GdVO4 (P4/nbm) was studied in r2SCAN meta-GGA, where its 5d-projected electron count per Gd site in the occupied bands equals 1.1, its occupied Gd 5d band centre relative to the VBM equals -3.21 eV, its 4f-projected electron count per Gd site in the occupied bands equals 7.1, its occupied Gd 4f band centre relative to the VBM equals -2.61 eV, its 3d-projected electron count per V site in the occupied bands equals 2.9 and its occupied V 3d band centre relative to the VBM equals -3.55 eV. Y2InGe2 (P4/mbm) was studied in r2SCAN meta-GGA, where its net magnetic moment μ equals 0.00 μ_B/atom. C20H10O18Sm2 (P-1) was studied in r2SCAN+rVV10 (remark: 4f levels left out), where its energy above hull (E_hull) equals 132 meV/atom and its density equals 2.72 g/cm^3. Within r2SCAN meta-GGA, La2Co3Si (R-3m) is found to have a reflectance (λ = 450 nm) of 53 %, a reflectance (λ = 550 nm) of 57 %, a reflectance (λ = 633 nm) of 57 % and a reflectance (λ = 650 nm) of 56 %. CeY2PuP4 (P2/m) was studied in r2SCAN meta-GGA, where its Fermi-level density of states g(E_F) in the presence of SOC equals 0.59 per eV per atom. Fe2Pt (Immm) was studied in r2SCAN + SOC, where its spin magnetization equals 1.87 T. Cu12Sb4S13 (I-43m) was studied in r2SCAN meta-GGA, where its spontaneous magnetization equals 0.042 T and its spin polarization ratio at the Fermi level equals -65 %. Sc6Ge2TeS3 (C2/m) was studied in r2SCAN meta-GGA, where its interband ε_2 at 3 eV equals 8.8 and its interband ε_2 at 5 eV equals 7.4. Within r2SCAN meta-GGA, GaSnAsO6 (P-31c) is found to have a 5p-projected electron count per Sn site in the occupied bands of 0.9, an occupied Sn 5p band centre relative to the VBM of -4.43 eV, a 4s-projected electron count per As site in the occupied bands of 0.7, an occupied As 4s band centre relative to the VBM of -9.48 eV, a 4p-projected electron count per As site in the occupied bands of 1.1 and an occupied As 4p band centre relative to the VBM of -5.40 eV. ordered In0.5Ga0.5 (C2/m) was studied in r2SCAN meta-GGA, where its lightness (L*) equals 93, its a* equals -1, its CIELAB b* equals 0.00 and its CIELAB chroma equals 1. Within r2SCAN with HSE06 band edges, a substitutional niobium impurity at the zirconium site in scheelite-type ZrSiO4 is found to have a zero-phonon line for hole capture in charge state 0 of 3.35 eV, a lattice reorganization energy λ (h⁺ capture, initial q = 0) of 0.82 eV, an average vibrational quantum for hole capture by a center of charge 0 of 82 meV, a S (Huang–Rhys, lower bound) for h⁺ capture at q = 0 of 10.0, a classical activation energy for non-radiative capture of a hole by the defect with charge 0 of 1.96 eV and a luminescence peak if a centre of charge 0 captures a hole radiatively of 2.53 eV. Mn15WO32 (Fmmm) (gap: HSE06, wavelength: 365, period: 100, width: 30, height: 150) was studied in r2SCAN+U, with independent particles, where its index of refraction of the film at 365 nm equals 3.21 and its k (film, λ = 365 nm) equals 1.29. Sc4SeS4 (C2/m) was studied in PET-MAD-S 1.6 (machine-learned potential), where its V/N equals 20.4 Å3/atom. Within r2SCAN meta-GGA, In7Re(BO3)8 (P-1) is found to have a formation enthalpy of -2.20 eV per atom. Within r2SCAN+U, Ruddlesden–Popper Ca3Mn2O7 (Cmc21) is found to have a Ca RMS displacement per axis at 0 K of 0.048 Å, a Mn RMS displacement per axis at 0 K of 0.034 Å and an O RMS displacement per axis at 0 K of 0.056 Å. Li4AgGe (Cmcm) was studied in r2SCAN meta-GGA, where its lightness (L*) equals 77, its a* equals 2, its CIELAB b* equals 6 and its CIELAB chroma equals 6. Within r2SCAN with HSE06 band edges, a substitutional thulium impurity at the strontium site in Sr(OH)2 (Pnma) (remark: further charges may be stable) is found to have a zero-phonon line for hole capture in charge state -1 of 5.66 eV, a lattice reorganization energy λ (h⁺ capture, initial q = -1) of 0.74 eV, an average vibrational quantum for hole capture by a center of charge -1 of 178 meV, a classical activation energy for non-radiative capture of a hole by the defect with charge -1 of 8.21 eV and a luminescence peak if a centre of charge -1 captures a hole radiatively of 4.92 eV. stannite-type Cu2ZnGeS4 was studied in Boltzmann equation in r2SCAN, where its relative coherence contribution to the lattice thermal conductivity at room temperature (BTE, r2SCAN) equals 1.77 %, its ratio of maximum to minimum directional lattice thermal conductivity at room temperature from the Boltzmann transport equation with the r2SCAN functional equals 1.15, its lowest directional κ_L at room temperature (r2SCAN, phonon BTE) equals 8.49 W m-1 K-1, its r2SCAN BTE mode-averaged phonon linewidth normalized by frequency at room temperature equals 2.40 % and its average lattice thermal conductivity at room temperature from the Boltzmann transport equation with r2SCAN equals 9.33 W m-1 K-1. BaSr2V2O8 (R-3m) was studied in HSE06 hybrid DFT, where its high-frequency dielectric constant equals 3.51, its refractive index equals 1.87, its birefringence δ equals 0.004, its sub-gap reflectivity R equals 0.093 and its electronic polarizability equals 20.6 Å³ per formula unit. Sr3Cr2O8 (R-3m) was studied in r2SCAN+D4, where its computed E_g equals 0.00 eV. Within r2SCANh, Ag24NbP7Se32 (Cm) is found to have a V/N of 24.8 Å3/atom. Within DD-r2SCANH with spin-orbit coupling, RbAu (Fm-3m) is found to have a DD-r²SCANH E_g(min. direct) − E_g(fundamental) of 0.00 eV. Au2Zn3 (Cmcm) was studied in r2SCAN meta-GGA, where its ε_1 at 633 nm equals -18 and its imaginary dielectric function ε_2(633 nm) equals 17. Mobile holes (h⁺) in ilmenite NaBiO3 was studied in r2SCAN + SOC (remark: The undoped crystal's own electrons and holes change the coefficient by 10 μV/K or more up to 10¹⁸ per cm³ at 900 K, and the second set's often at heavier doping and lower temperature too. Those values hang on the gap, and on giving electrons and holes the same relaxation time. r2SCAN usually makes a gap too narrow. HSE06 gives these bands a gap of 2.66 eV; The holes are so heavy that they may hop rather than move in bands, which the calculation assumes), where its Seebeck coefficient S at T = 600 K and doping concentration 1e+18 cm⁻³ equals 909 μV/K, its Seebeck coefficient S at T = 600 K and doping concentration 1e+19 cm⁻³ equals 711 μV/K, its Seebeck coefficient S at T = 600 K and doping concentration 1e+20 cm⁻³ equals 513 μV/K and its Seebeck coefficient S at T = 600 K and doping concentration 1e+21 cm⁻³ equals 315 μV/K. ordered CoBr1.5Cl0.5 (Pmm2) was studied in r2SCAN+U+rVV10, where its net magnetic moment μ equals 0.00 μ_B/atom. CaCl2-type PtO2 (temperature: 600, bands: hse06, carriers: electrons, doping: 21) was studied in phonons at Γ and the response to a field (r2SCAN), where its DC dielectric constant specified in the AMSET settings equals 15.1 and its effective POP energy equals 64 meV. Within r2SCAN+U, MgCoO(PO4) (P-1) is found to have a net magnetic moment μ of 0.00 μ_B/atom. Within HSE06 hybrid DFT, N vacancy in C2H10N2O6P2Zn2 (P21/c) is found to have a trap level E_t − E_v (+1/-1) of 3.87 eV and a trap depth E_c − E_t (+1/-1) of 3.23 eV. Within r2SCAN meta-GGA, Ti3Mo4C7 (R-3m) is found to have a formation enthalpy of -0.54 eV per atom. Within r2SCAN meta-GGA, Y2AgAuO4 (P-6m2) is found to have a modulus of rigidity of 29.4 GPa, a Young's modulus E of 81.4 GPa, a Poisson's ratio of 0.39, a density of 6.88 g/cm^3, a modulus of hydrostatic compression of 117 GPa and an elastic anisotropy (universal index) of 6.7. ScNiC2 (P4/nmm) was studied in r2SCAN meta-GGA, where its plasma frequency equals 3.9 eV, its square root of the mean-square Fermi velocity equals 0.35 ×10⁶ m/s, its density of states at the Fermi level for both spins equals 0.47 per eV per atom, its electron-phonon coupling parameter λ_ep equals 0.49, its electron–phonon transport coupling constant λ_tr equals 0.56 and its phonon energy at which the cumulative transport electron-phonon coupling reaches half its total equals 34 meV. InGaS3 (Cmc21) (at 600 K) was studied in r2SCAN+rVV10, where its Λ_median of heat-carrying phonons equals 51 nm, its median speed of heat-carrying phonons equals 2.4 km/s and its median lifetime of heat-carrying phonons equals 18 ps.